Calculated properties

compound  space group  method  result
monoclinic ScY2LaSb4  P2/m, No. 10  r2SCAN+rVV10  unscreened plasma frequency 1.81 eV; root-mean-square Fermi velocity 5.69 ×10⁵ m/s; electrical resistivity times electron MFP 88.8 ×10⁻¹⁶ Ω m²; plasma frequency along the direction where it is lowest 1.70 eV; plasma frequency along the direction where it is highest 1.99 eV; best-axis ρλ 74.9 ×10⁻¹⁶ Ω m²
tetragonal ZnHf5  P4/mmm, No. 123  r2SCAN meta-GGA  unscreened plasma frequency 4.10 eV; root-mean-square Fermi velocity 3.45 ×10⁵ m/s; electrical resistivity times electron MFP 11.0 ×10⁻¹⁶ Ω m²; plasma frequency along the direction where it is lowest 2.93 eV; plasma frequency along the direction where it is highest 4.58 eV; best-axis ρλ 9.02 ×10⁻¹⁶ Ω m²
orthorhombic Zr5BaN7  Cmcm, No. 63  r2SCAN meta-GGA  unscreened plasma frequency 2.30 eV; root-mean-square Fermi velocity 4.13 ×10⁵ m/s; electrical resistivity times electron MFP 47.8 ×10⁻¹⁶ Ω m²; plasma frequency along the direction where it is lowest 0.66 eV; plasma frequency along the direction where it is highest 3.55 eV; best-axis ρλ 22.3 ×10⁻¹⁶ Ω m²
monoclinic Pd8LaP2  C2/m, No. 12  r2SCAN meta-GGA  unscreened plasma frequency 3.27 eV; root-mean-square Fermi velocity 4.12 ×10⁵ m/s; electrical resistivity times electron MFP 20.2 ×10⁻¹⁶ Ω m²; plasma frequency along the direction where it is lowest 2.90 eV; plasma frequency along the direction where it is highest 3.64 eV; best-axis ρλ 16.9 ×10⁻¹⁶ Ω m²
Sc3ZrO6  P21/m  r2SCAN meta-GGA  unscreened plasma frequency 1.95 eV; root-mean-square Fermi velocity 5.18 ×10⁵ m/s; electrical resistivity times electron MFP 66.6 ×10⁻¹⁶ Ω m²; plasma frequency along the direction where it is lowest 0.53 eV; plasma frequency along the direction where it is highest 3.28 eV; best-axis ρλ 23.6 ×10⁻¹⁶ Ω m²
tetragonal Pd6CrTa  P4/mmm, No. 123  r2SCAN meta-GGA  unscreened plasma frequency 3.03 eV; root-mean-square Fermi velocity 3.81 ×10⁵ m/s; electrical resistivity times electron MFP 23.2 ×10⁻¹⁶ Ω m²; plasma frequency along the direction where it is lowest 1.90 eV; plasma frequency along the direction where it is highest 3.46 eV; best-axis ρλ 17.2 ×10⁻¹⁶ Ω m²
tetragonal BiCuNi  P4/nmm, No. 129  r2SCAN meta-GGA  unscreened plasma frequency 5.06 eV; root-mean-square Fermi velocity 5.32 ×10⁵ m/s; electrical resistivity times electron MFP 10.8 ×10⁻¹⁶ Ω m²; plasma frequency along the direction where it is lowest 5.00 eV; plasma frequency along the direction where it is highest 5.20 eV; best-axis ρλ 10.5 ×10⁻¹⁶ Ω m²
orthorhombic RuFeSi2  Pmma, No. 51  r2SCAN meta-GGA  unscreened plasma frequency 3.77 eV; root-mean-square Fermi velocity 7.99 ×10⁵ m/s; electrical resistivity times electron MFP 29.8 ×10⁻¹⁶ Ω m²; plasma frequency along the direction where it is lowest 3.33 eV; plasma frequency along the direction where it is highest 4.06 eV; best-axis ρλ 26.7 ×10⁻¹⁶ Ω m²
tetragonal Pt2NiFe  P4/mmm, No. 123  r2SCAN meta-GGA  unscreened plasma frequency 6.67 eV; root-mean-square Fermi velocity 4.85 ×10⁵ m/s; electrical resistivity times electron MFP 6.89 ×10⁻¹⁶ Ω m²; plasma frequency along the direction where it is lowest 5.65 eV; plasma frequency along the direction where it is highest 7.13 eV; best-axis ρλ 5.68 ×10⁻¹⁶ Ω m²
Sc3ZrSn2C2  P3m1  r2SCAN meta-GGA  unscreened plasma frequency 4.16 eV; root-mean-square Fermi velocity 5.38 ×10⁵ m/s; electrical resistivity times electron MFP 19.6 ×10⁻¹⁶ Ω m²; plasma frequency along the direction where it is lowest 1.09 eV; plasma frequency along the direction where it is highest 5.04 eV; best-axis ρλ 13.5 ×10⁻¹⁶ Ω m²
La2Ni4GeP3  P-4m2  r2SCAN meta-GGA  unscreened plasma frequency 3.73 eV; root-mean-square Fermi velocity 3.99 ×10⁵ m/s; electrical resistivity times electron MFP 15.0 ×10⁻¹⁶ Ω m²; plasma frequency along the direction where it is lowest 2.69 eV; plasma frequency along the direction where it is highest 4.15 eV; best-axis ρλ 12.3 ×10⁻¹⁶ Ω m²
RhGeO4  I41md  r2SCAN meta-GGA  unscreened plasma frequency 0.95 eV; root-mean-square Fermi velocity 1.55 ×10⁵ m/s; electrical resistivity times electron MFP 109 ×10⁻¹⁶ Ω m²; plasma frequency along the direction where it is lowest 0.70 eV; plasma frequency along the direction where it is highest 1.05 eV; best-axis ρλ 91.4 ×10⁻¹⁶ Ω m²
rhombohedral SnIr4Sc3  R-3m, No. 166  r2SCAN meta-GGA  unscreened plasma frequency 3.46 eV; root-mean-square Fermi velocity 4.54 ×10⁵ m/s; electrical resistivity times electron MFP 19.9 ×10⁻¹⁶ Ω m²; plasma frequency along the direction where it is lowest 3.40 eV; plasma frequency along the direction where it is highest 3.57 eV; best-axis ρλ 18.1 ×10⁻¹⁶ Ω m²
SmRh  Pm-3m  r2SCAN meta-GGA  unscreened plasma frequency 4.04 eV; root-mean-square Fermi velocity 4.49 ×10⁵ m/s; electrical resistivity times electron MFP 15.9 ×10⁻¹⁶ Ω m²
tetragonal Ir5Zr4Mg  P4/mmm, No. 123  r2SCAN meta-GGA  unscreened plasma frequency 5.22 eV; root-mean-square Fermi velocity 5.77 ×10⁵ m/s; electrical resistivity times electron MFP 10.7 ×10⁻¹⁶ Ω m²; plasma frequency along the direction where it is lowest 1.68 eV; plasma frequency along the direction where it is highest 6.28 eV; best-axis ρλ 7.43 ×10⁻¹⁶ Ω m²
Sc6Ag5Au  Cmmm  r2SCAN meta-GGA  unscreened plasma frequency 4.53 eV; root-mean-square Fermi velocity 4.85 ×10⁵ m/s; electrical resistivity times electron MFP 12.3 ×10⁻¹⁶ Ω m²; plasma frequency along the direction where it is lowest 4.33 eV; plasma frequency along the direction where it is highest 4.82 eV; best-axis ρλ 11.3 ×10⁻¹⁶ Ω m²